[r2SCAN+rVV10] cubic LaP(100)/hexagonal MoTe2(0001) stack: work of separation = 0.501 J/m², shortest distance across = 3.58 Å, interface dipole = -0.401 eV
[r2SCAN shifted to the HSE06 gap] CuBO2 (I-42d): refractive index at 589 nm (across c) = 1.97, refractive index at 589 nm (along c) = 1.99